{"compound": "Zr5Pt3", "space_group": "P63/mcm", "method": "DFT (r2SCAN)", "constant-volume heat capacity at 50 K [J/(mol K)]": 91.2, "constant-volume heat capacity at 100 K [J/(mol K)]": 155.2, "constant-volume heat capacity at 200 K [J/(mol K)]": 186.4, "constant-volume heat capacity at 298 K [J/(mol K)]": 193.6, "constant-volume heat capacity at 600 K [J/(mol K)]": 197.6, "constant-volume heat capacity at 1000 K [J/(mol K)]": 199.2}
{"compound": "ε-Tm2S3", "method": "DFT (r2SCAN)", "constant-volume heat capacity at 50 K [J/(mol K)]": 35.5, "constant-volume heat capacity at 100 K [J/(mol K)]": 73.5, "constant-volume heat capacity at 200 K [J/(mol K)]": 106.0, "constant-volume heat capacity at 298 K [J/(mol K)]": 115.5, "constant-volume heat capacity at 600 K [J/(mol K)]": 122.5, "constant-volume heat capacity at 1000 K [J/(mol K)]": 124.0}
{"compound": "defect pyrochlore TcPbO3", "method": "DFT (r2SCAN)", "constant-volume heat capacity at 50 K [J/(mol K)]": 25.5, "constant-volume heat capacity at 100 K [J/(mol K)]": 48.5, "constant-volume heat capacity at 200 K [J/(mol K)]": 83.5, "constant-volume heat capacity at 298 K [J/(mol K)]": 101.0, "constant-volume heat capacity at 600 K [J/(mol K)]": 117.5, "constant-volume heat capacity at 1000 K [J/(mol K)]": 122.0}
{"compound": "Bi2Ni", "space_group": "C2/m", "method": "r²SCAN+rVV10", "constant-volume heat capacity at 50 K [J/(mol K)]": 42.3, "constant-volume heat capacity at 100 K [J/(mol K)]": 62.1, "constant-volume heat capacity at 200 K [J/(mol K)]": 71.1, "constant-volume heat capacity at 298 K [J/(mol K)]": 73.2, "constant-volume heat capacity at 600 K [J/(mol K)]": 74.4, "constant-volume heat capacity at 1000 K [J/(mol K)]": 74.7}
{"compound": "kappa-phase CoMo4Zr9", "method": "DFT (r2SCAN)", "constant-volume heat capacity at 50 K [J/(mol K)]": 104, "constant-volume heat capacity at 100 K [J/(mol K)]": 237, "constant-volume heat capacity at 200 K [J/(mol K)]": 315, "constant-volume heat capacity at 298 K [J/(mol K)]": 333, "constant-volume heat capacity at 600 K [J/(mol K)]": 344, "constant-volume heat capacity at 1000 K [J/(mol K)]": 347}
{"compound": "ZnCdMg14O16", "space_group": "Pmmm", "method": "DFT (r2SCAN)", "constant-volume heat capacity at 50 K [J/(mol K)]": 29, "constant-volume heat capacity at 100 K [J/(mol K)]": 163, "constant-volume heat capacity at 200 K [J/(mol K)]": 458, "constant-volume heat capacity at 298 K [J/(mol K)]": 608, "constant-volume heat capacity at 600 K [J/(mol K)]": 742, "constant-volume heat capacity at 1000 K [J/(mol K)]": 778}
{"compound": "AsF5", "space_group": "P6_3/mmc", "method": "r²SCAN+rVV10", "constant-volume heat capacity at 50 K [J/(mol K)]": 44.4, "constant-volume heat capacity at 100 K [J/(mol K)]": 64.8, "constant-volume heat capacity at 200 K [J/(mol K)]": 94.2, "constant-volume heat capacity at 298 K [J/(mol K)]": 113.4, "constant-volume heat capacity at 600 K [J/(mol K)]": 137.4, "constant-volume heat capacity at 1000 K [J/(mol K)]": 144.6}
{"compound": "Tl2MnF5·H2O", "space_group": "Cmcm", "method": "r²SCAN+U+rVV10", "constant-volume heat capacity at 50 K [J/(mol K)]": 76, "constant-volume heat capacity at 100 K [J/(mol K)]": 129, "constant-volume heat capacity at 200 K [J/(mol K)]": 185, "constant-volume heat capacity at 298 K [J/(mol K)]": 211, "constant-volume heat capacity at 600 K [J/(mol K)]": 241, "constant-volume heat capacity at 1000 K [J/(mol K)]": 253}